DFT results

- SrPd2Si2 [I4/mmm]: DFT (PBEsol) mass per unit volume 6.55 g/cc, D(E$_F$) 0.57 per eV per atom
- tetragonal La$_6$CoBi$_2$ [P4/mnc]: r2SCAN meta-GGA mass per unit volume 7.64 g/cc, atomisation energy per atom 4.21 eV atom⁻¹, D(E$_F$) 0.71 per eV per atom
- monoclinic MgV$_2$F$_6$ [P2$_1$]: r2SCAN+U mass per unit volume 3.72 g/cc, energy relative to competing phases 43 meV per atom
- hexagonal sodium diselenide [P6$_3$/mmc]: r2SCAN+rVV10 mass per unit volume 3.45 g/cc, energy relative to competing phases -13 meV per atom, atomisation energy per atom 2.91 eV atom⁻¹ [observed: density 3.35 g/cm³ (Li2O2 type)]
- MnVO3(SO4) [P1]: r2SCAN+U+rVV10 mass per unit volume 3.31 g/cc, energy relative to competing phases 27 meV per atom
- monoclinic LiMn(TeO$_3$)$_2$ [P2$_1$/c]: DFT (PBE) mass per unit volume 5.36 g/cc, energy relative to competing phases 73 meV per atom, atomisation energy per atom 4.22 eV atom⁻¹
- CN2S2Cl [Cmmm]: r2SCAN+D4 mass per unit volume 1.61 g/cc
- orthorhombic LiCaN [Pnma]: r2SCAN+rVV10 mass per unit volume 2.41 g/cc, energy relative to competing phases -41 meV per atom, atomisation energy per atom 3.69 eV atom⁻¹
- RbRuOF4 [P21/m]: r2SCAN+rVV10 mass per unit volume 4.46 g/cc, energy relative to competing phases -18 meV per atom, atomisation energy per atom 4.24 eV atom⁻¹
- trigonal Na$_2$CdS$_2$ [P$\bar{3}$m1]: r2SCAN meta-GGA mass per unit volume 3.48 g/cc, energy relative to competing phases 129 meV per atom, atomisation energy per atom 2.81 eV atom⁻¹
- orthorhombic Os$_2$Rh [Cmcm]: r2SCAN meta-GGA mass per unit volume 19.30 g/cc, energy relative to competing phases 5 meV per atom, atomisation energy per atom 7.22 eV atom⁻¹, D(E$_F$) 0.68 per eV per atom
- CsMnFeS3 [C2221]: r2SCAN meta-GGA mass per unit volume 3.50 g/cc, energy relative to competing phases 26 meV per atom, atomisation energy per atom 3.98 eV atom⁻¹
- cubic potassium tantalate [Pm$\bar{3}$m]: r2SCAN+rVV10 mass per unit volume 7.05 g/cc, energy relative to competing phases -96 meV per atom, atomisation energy per atom 6.55 eV atom⁻¹ [observed: density 7.015 g/cm³ (cubic, single crystal)]
- BaZnGe [P63/mmc]: r2SCAN meta-GGA mass per unit volume 5.52 g/cc, energy relative to competing phases -51 meV per atom, atomisation energy per atom 3.06 eV atom⁻¹, D(E$_F$) 0.17 per eV per atom
- orthorhombic ordered RbI$_{0.8}$Br$_{0.2}$ [Amm2]: r2SCAN meta-GGA mass per unit volume 3.21 g/cc, energy relative to competing phases 38 meV per atom, atomisation energy per atom 2.75 eV atom⁻¹
- monoclinic Nb$_3$Se$_2$I$_4$ [Cc]: r2SCAN+rVV10 mass per unit volume 6.08 g/cc, atomisation energy per atom 4.24 eV atom⁻¹